orthorhombic BaSeO4 [Pnma] by DFT-r2SCAN => net magnetic moment 0.00 μB/formula unit
pyrite FeS2 [Pa-3] by MS2 => total magnetic moment 0.00 μB/formula unit
orthorhombic CrMgN2 [Pna21] by DFT-r2SCAN => net magnetic moment per f.u. 2.0 Bohr magnetons
cubic ScGd3C [Pm-3m] by sX-LDA (remark: another spin order may be lower) => total spin moment 26.15 μB/formula unit
orthorhombic MnGe2SeTe2 [Immm] by DFT-HSE06 (remark: not the ground state) => total magnetic moment 5.00 μB/formula unit
olivine-type Ca2GeS4 by r²SCAN+rVV10 => total spin moment 0.00 μB per formula unit
GdWO4Br [C2/m] by r²SCAN+rVV10 (remark: the magnetic order is undecided) => magnetic moment 0.00 μB/formula unit
Sc(SCN)Cl2 [P-1] by r²SCAN+D4 => magnetic moment 0.00 μB/formula unit
monoclinic V4TiMnO12 [C2] by r²SCAN+U => magnetic moment 7.00 μB per formula unit
orthorhombic Nb2Ca3S7 [Cmc21] by r²SCAN+rVV10 => total spin moment per formula unit 0.00 μB
hexagonal CdB4N4 [P-6m2] by r²SCAN+rVV10 => magnetic moment per formula unit 0.00 μB
KBaHg6 [P-6m2] by DFT-r2SCAN => total spin moment per formula unit 0.00 μB
KInTe2 [I-4m2] by r²SCAN+rVV10 => magnetic moment 0.00 μB/formula unit
chalcopyrite AlInAs2 by DFT-r2SCAN => magnetic moment per formula unit 0.00 μB
tetragonal RbB2F7 [P-421m] by r²SCAN+rVV10 => magnetic moment 0.00 μB/formula unit
monoclinic HfBaTe4 [C2/m] by r²SCAN+rVV10 => total magnetic moment per formula unit 0.00 μB
rhombohedral Zr4C3Se [R-3m] by DFT-PBEsol => net moment per formula unit 0.00 μB
tetragonal ThAc2O4I2 [I4/mmm] by r²SCAN+rVV10 => magnetic moment 0.00 μB/formula unit
FeSi2 [Cmce] by r²SCAN+D4 => total magnetic moment per formula unit 0.00 μB
tetragonal Cu4NbHf3 [P4/mmm] by WC (remark: doubtful; another spin order may be lower) => magnetic moment 0.51 μB/formula unit
FeIrPt2 [Fm-3m] by PW91 (remark: another spin order may be lower) => total magnetic moment 3.23 μB/formula unit
monoclinic GaRu4Mo2Nb2Li3Ge3 [Cm] by DFT-HSE06 => magnetic moment 0.00 μB/formula unit
SiP [Pm] by DFT-r2SCAN => magnetic moment 0.00 μB/formula unit
triclinic Zr24CaNa9N36 [P-1] by DFT-r2SCAN => total spin moment 0.00 μB per formula unit
tetragonal WTiNiO6 [P42nm] by r²SCAN+U => net moment 0.00 μB/formula unit
triclinic ScCoNiF7 [P-1] by r²SCAN+U => net magnetic moment 0.5 μB/formula unit
monoclinic Fe2Rb2Ge2O7 [Cm] by DFT-r2SCAN (remark: another spin order may be lower) => total spin moment 8.02 μB per formula unit
trigonal MnRb4SeCl4 [P3m1] by r²SCAN+rVV10 => total spin moment 0.00 μB/formula unit
Hf4GaC2 [Cmcm] by DFT-r2SCAN => total spin moment per formula unit 0.00 μB
monoclinic Al26O40 [C2/m] by DFT-r2SCAN => magnetic moment 0.00 μB/formula unit
rhombohedral BiTmO3 [R3c] by DFT-HSE06 (remark: 4f moments left out) => net moment 0.00 μB/formula unit
Zr5Sn3C [P63/mcm] by DFT-r2SCAN => magnetic moment 0.00 μB per formula unit